Computed values

## HgZn2CdSSe3 (No. 8)
DFT-LDA results
cell volume V: 383.8 Å³
number of atoms in the cell: 16